Within vdW-DF3-opt2, SnSi5Ge6 in C222 is found to have a unit cell volume of 540.0 Å³ and a number of atoms in the cell of 24.